Calculated properties

CdCr2TiO6 [No. 146] by mTASK (remark: other calculations of this phase find no net moment) => total spin moment 6.0 μB per formula unit
Sr3Fe2WO9 [No. 12] by r2SCAN+U => total spin moment 0.00 μB per formula unit